| compound | symmetry | method | ωp [eV] | √⟨v_F²⟩ [×10⁵ m/s] | electrical resistivity times electron MFP [×10⁻¹⁶ Ω m²] | minimum plasma frequency [eV] | max. plasma freq. [eV] | ρ0λ along the best axis [×10⁻¹⁶ Ω m²] |
|---|---|---|---|---|---|---|---|---|
| Ba8NiAu3 intermetallic | No. 21 | r²SCAN | 2.03 | 3.24 | 40.6 | 1.97 | 2.11 | 39.8 |